| Compound | Symmetry | System | Theory | Remark | Result |
|---|---|---|---|---|---|
| MgBeTe2 | I-42d, no. 122 | mobile electrons | r2SCAN with spin–orbit coupling | - | highest power factor over relaxation time (with a coefficient of at least 100 microvolt per K, 300 K) 2.6 ×10¹⁰ W/(m K² s); highest power factor over relaxation time (with a coefficient of at least 100 microvolt per K, 600 K) 14 ×10¹⁰ W/(m K² s) |
| cesium metaphosphate | Pnma, no. 62 | mobile electrons | HSE06 with spin–orbit coupling | - | highest power factor over relaxation time (300 K) 2.9 ×10¹⁰ W/(m K² s); highest power factor over relaxation time (600 K) 8.2 ×10¹⁰ W/(m K² s); highest power factor over relaxation time (900 K) 15 ×10¹⁰ W/(m K² s) |
| W7MoSe16 | P-6m2, no. 187 | mobile electrons | r2SCAN with spin–orbit coupling | The undoped crystal's own electrons and holes change the coefficient by 10 μV/K or more up to 10¹⁸ per cm³ at 900 K, and the second set's often at heavier doping and lower temperature too. Those values hang on the gap, and on giving electrons and holes the same relaxation time. r2SCAN usually makes a gap too narrow. HSE06 gives these bands a gap of 1.40 eV | highest power factor over relaxation time (300 K) 16 ×10¹⁰ W/(m K² s); highest power factor over relaxation time (600 K) 46 ×10¹⁰ W/(m K² s); highest power factor over relaxation time (900 K) 73 ×10¹⁰ W/(m K² s) |
| Ba2Cu2HfSe5 | C2/m, no. 12 | mobile electrons | HSE06 with spin–orbit coupling | - | highest power factor over relaxation time (600 K) 16 ×10¹⁰ W/(m K² s) |
| ZrMoO5 | C2/c, no. 15 | mobile electrons | r2SCAN with spin–orbit coupling | - | highest power factor over relaxation time (300 K) 6.9 ×10¹⁰ W/(m K² s); highest power factor over relaxation time (600 K) 18 ×10¹⁰ W/(m K² s); highest power factor over relaxation time (900 K) 23 ×10¹⁰ W/(m K² s) |
| MgSnF4 | P-1, no. 2 | mobile electrons | r2SCAN with spin–orbit coupling | - | highest power factor over relaxation time (300 K) 25 ×10¹⁰ W/(m K² s); highest power factor over relaxation time (600 K) 48 ×10¹⁰ W/(m K² s); highest power factor over relaxation time (900 K) 59 ×10¹⁰ W/(m K² s) |
| Na2LiAlH6 | Fm-3m, no. 225 | mobile electrons | r2SCAN with spin–orbit coupling | - | highest power factor over relaxation time (300 K) 25 ×10¹⁰ W/(m K² s); highest power factor over relaxation time (600 K) 79 ×10¹⁰ W/(m K² s); highest power factor over relaxation time (900 K) 130 ×10¹⁰ W/(m K² s) |
| Pd2As | Cmc21 | holes | HSE06 with spin–orbit coupling | - | highest power factor over relaxation time (600 K) 0.017 ×10¹⁰ W/(m K² s); highest power factor over relaxation time (900 K) 0.80 ×10¹⁰ W/(m K² s) |
| AgSeF5 | Cc, no. 9 | mobile electrons | r2SCAN with spin–orbit coupling | - | highest power factor over relaxation time (300 K) 9.8 ×10¹⁰ W/(m K² s); highest power factor over relaxation time (600 K) 20 ×10¹⁰ W/(m K² s); highest power factor over relaxation time (900 K) 26 ×10¹⁰ W/(m K² s) |
| Ba2SrBN3 | P4/mmm, no. 123 | mobile electrons | HSE06 with spin–orbit coupling | - | highest power factor over relaxation time (with a coefficient of at least 100 microvolt per K, 300 K) 3.5 ×10¹⁰ W/(m K² s); highest power factor over relaxation time (with a coefficient of at least 100 microvolt per K, 600 K) 10 ×10¹⁰ W/(m K² s) |
| BaCu2P4 | Fddd | holes | r2SCAN with spin–orbit coupling | The undoped crystal's own electrons and holes change the coefficient by 10 μV/K or more up to 10²¹ per cm³ at 300 K, up to 10²¹ at 600 K and up to 10²¹ at 900 K, and the second set's often at heavier doping and lower temperature too. Those values, of which some even have their sign reversed, hang on the overlap, and on giving electrons and holes the same relaxation time. r2SCAN can close a real gap. HSE06 gives these bands no gap | highest power factor over relaxation time (300 K) 1.9 ×10¹⁰ W/(m K² s); highest power factor over relaxation time (600 K) 4.6 ×10¹⁰ W/(m K² s); highest power factor over relaxation time (900 K) 5.9 ×10¹⁰ W/(m K² s) |
| marcasite-type ruthenium diphosphide | Pnnm, no. 58 | mobile electrons | r2SCAN with spin–orbit coupling | The undoped crystal's own electrons and holes change the coefficient by 10 μV/K or more up to 10¹⁸ per cm³ at 600 K and up to 10¹⁹ at 900 K, and the second set's often at heavier doping and lower temperature too. Those values, of which some even have their sign reversed, hang on the gap, and on giving electrons and holes the same relaxation time. r2SCAN usually makes a gap too narrow. HSE06 gives these bands a gap of 1.05 eV | highest power factor over relaxation time (300 K) 8.7 ×10¹⁰ W/(m K² s); highest power factor over relaxation time (600 K) 24 ×10¹⁰ W/(m K² s); highest power factor over relaxation time (900 K) 51 ×10¹⁰ W/(m K² s) |
| lithium scandium pyrophosphate | P21, no. 4 | holes in the valence band | HSE06 with spin–orbit coupling | The holes are so heavy that they may hop rather than move in bands, which the calculation assumes | highest power factor over relaxation time (300 K) 12 ×10¹⁰ W/(m K² s); highest power factor over relaxation time (600 K) 12 ×10¹⁰ W/(m K² s); highest power factor over relaxation time (900 K) 10 ×10¹⁰ W/(m K² s) |
| NaYTiO4 | Pbcm | holes | r2SCAN with spin–orbit coupling | - | highest power factor over relaxation time (with a coefficient of at least 100 microvolt per K, 300 K) 4.5 ×10¹⁰ W/(m K² s) |
| InSbTe3 | R3m, no. 160 | holes in the valence band | HSE06 with spin–orbit coupling | - | highest power factor over relaxation time (300 K) 8.0 ×10¹⁰ W/(m K² s); highest power factor over relaxation time (600 K) 26 ×10¹⁰ W/(m K² s); highest power factor over relaxation time (900 K) 50 ×10¹⁰ W/(m K² s) |
| K2NaInAs2 | Ibam | electrons | r2SCAN with spin–orbit coupling | - | highest power factor over relaxation time (with a coefficient of at least 100 microvolt per K, 300 K) 1.6 ×10¹⁰ W/(m K² s); highest power factor over relaxation time (with a coefficient of at least 100 microvolt per K, 600 K) 28 ×10¹⁰ W/(m K² s) |